r2SCAN+rVV10 gives Fe$_{2}$HfSe$_{4}$ (iron hafnium selenide) [P$\bar{1}$] a conventional cell volume (Z = 14) of 2254 Å³ and a volume per atom of 23.00 Å³.
PET-OMAD-S (machine-learned potential) predicts that lithium fluoride has a conventional cell volume (8 atoms) of 64.12 Å³.
GGA-PBEsol predicts that Na$_{2}$(NO$_{2}$)(NO$_{3}$) [P1] has a unit-cell volume of 120.9 Å³ and a number of atoms in the cell of 9.
r²SCAN gives Hf$_{5}$TaC$_{6}$ (hafnium tantalum carbide) [C2/m] a unit cell volume (Z = 2) of 293.0 Å³ and a volume per atom of 12.21 Å³.
LDA gives ordered Sn$_{0.5}$Si$_{0.5}$C [P$\bar{6}$m2] a volume of the unit cell (4 atoms) of 64.69 Å³ and a volume per atom of 16.17 Å³.
r²SCAN gives Re$_{2}$Rh$_{2}$Ir intermetallic [R3m] a unit cell volume (hexagonal axes, 15 atoms) of 212.2 Å³ and a volume per atom of 14.15 Å³.
GGA-PBEsol gives NaLi$_{2}$S$_{3}$ (sodium lithium sulfide) [Amm2] a volume of the conventional unit cell (24 atoms) of 443.1 Å³.
CHGNet 0.3.0 (machine-learned potential) gives hafnium silicate [Cmmm] a unit-cell volume (12 atoms) of 123.4 Å³.
GGA-PBE predicts that V$_{4}$ZnC$_{3}$ (vanadium zinc carbide) [P6$_{3}$/mmc] has a unit-cell volume of 169.2 Å³, a number of atoms in the cell of 16 and a volume per atom of 10.58 Å³.
GGA-PBEsol gives NbIrNiAl intermetallic [F$\bar{4}$3m] a unit cell volume (Z = 4) of 226.3 Å³.
GGA-PBEsol gives W4Mo [Fmmm] a cell volume (20 atoms) of 312.5 Å³.
PET-OMat-S (machine-learned potential) gives ordered In$_{0.8}$Al$_{0.2}$Sb$_{0.2}$As$_{0.8}$ [P1] a unit cell volume (10 atoms) of 295.5 Å³ and a volume per atom of 29.55 Å³.
vdW-DF2 gives Ti$_{2}$PBi [P6$_{3}$/mmc] a unit-cell volume (8 atoms) of 164.4 Å³.
SevenNet-l3i5 (machine-learned potential) gives Ba2SiSe5 [Cm] a unit cell volume of 506.7 Å³ and a number of formula units Z of 2.
HISS predicts that Mg$_{6}$CuGa$_{2}$ intermetallic [P$\bar{6}$2m] has a volume of the unit cell (Z = 1) of 173.5 Å³.
GGA-PBEsol gives Zn2SSe [Cm] a unit cell volume of 331.5 Å³ and a number of atoms in the cell of 16.
GGA-PBEsol predicts that Nb$_{6}$MoMn intermetallic [Pmmm] has a cell volume V of 130.2 Å³ and a number of formula units Z of 1.
GFN1-xTB (tight binding) gives ordered InP$_{0.5}$As$_{0.25}$Sb$_{0.25}$ [P$\bar{4}$m2] a volume of the unit cell of 229.2 Å³ and a number of atoms in the cell of 8.
HSE06 predicts that Ho$_{2}$MgZrO$_{6}$ (holmium magnesium zirconium oxide) [P2$_{1}$/c] has a volume of the conventional unit cell (Z = 2) of 241.2 Å³ and a volume per atom of 12.06 Å³.
r²SCAN predicts that trirutile magnesium antimonate has a cell volume (18 atoms) of 201.8 Å³.
r²SCAN predicts that Ir$_{3}$RhCo$_{4}$Al$_{8}$ intermetallic [P4/mmm] (remark: doubtful) has a conventional cell volume (Z = 1) of 200.1 Å³.
r2SCAN+rVV10 gives C$_{5}$H$_{6}$N$_{6}$S$_{4}$ [P$\bar{1}$] a unit cell volume of 491.0 Å³, a number of atoms in the cell of 42 and a volume per atom of 11.69 Å³.
HSE06 predicts that AgLaTiO$_{4}$ (silver lanthanum titanium oxide) [P4/nmm] has a volume of the conventional unit cell (14 atoms) of 193.6 Å³.
optPBE-vdW gives Ca$_{2}$IrPtZn intermetallic [Cm] a conventional cell volume (Z = 2) of 210.9 Å³.
r2SCAN+rVV10 gives Mg$_{4}$(BH$_{4}$)(BO$_{3}$)$_{2}$F [C2] a cell volume (36 atoms) of 486.0 Å³.
r²SCAN gives HfVN$_{2}$ (hafnium vanadium nitride) [P4/mmm] (remark: not the ground state; doubtful) a unit cell volume (Z = 1) of 42.49 Å³.
r²SCAN predicts that Mg$_{2}$NBr [R$\bar{3}$m] has a cell volume (hexagonal axes) of 183.0 Å³ and a number of atoms in the cell of 12.
r2SCAN+U gives 6H-perovskite Ba$_{3}$NiIr$_{2}$O$_{9}$ a unit cell volume of 409.8 Å³ and a number of formula units Z of 2.
r²SCAN gives W$_{3}$Cr$_{3}$B$_{4}$ (tungsten chromium boride) [Amm2] a cell volume V of 204.8 Å³ and a number of formula units Z of 2.
r²SCAN predicts that Hf2TaTiO8 [C222] has a unit cell volume (24 atoms) of 318.6 Å³.
rigid-ion Morse (force field) gives ilmenite NiTiO3 [R-3] a conventional cell volume (hexagonal axes, Z = 6) of 311.8 Å³ and a volume per atom of 10.39 Å³.
LDA gives YSeI [Pmmn] a unit cell volume of 196.9 Å³ and a number of formula units Z of 2.